DFT results

Q: What does DFT-r2SCAN give for orthorhombic Na<sub>2</sub>ZnSiO<sub>4</sub> (space group Pna2<sub>1</sub>) (remark: signs depend on the cell's orientation)?
A: The d15 coefficient is -1.0 pC/N, the d24 coefficient is 1.0 pC/N, the d31 coefficient is 0.3 pC/N, the d32 coefficient is 0.8 pC/N and the d33 coefficient is -0.6 pC/N.

Task: estimate the r2SCAN with spin–orbit coupling result for holes in monoclinic SrTaF<sub>7</sub> (space group P2<sub>1</sub>/m) (remark: The holes are so heavy that they may hop rather than move in bands, which the calculation assumes).
Answer: thermoelectric power (TEP) at 900 K with doping of 1e+18 per cubic centimetre 858 μV/K, thermoelectric power (TEP) at 900 K with doping of 1e+19 per cubic centimetre 660 μV/K, thermoelectric power (TEP) at 900 K with doping of 1e+20 per cubic centimetre 462 μV/K and thermoelectric power (TEP) at 900 K with doping of 1e+21 per cubic centimetre 265 μV/K